First-principles data

* HfNb12Se25 in Pm: r²SCAN+rVV10 (remark: the magnetic order is undecided) net magnetic moment 7.31 μB/formula unit
* Cr2Se3 (dichromium triselenide) in R-3c: r²SCAN+rVV10 net magnetic moment 6.0 μB/formula unit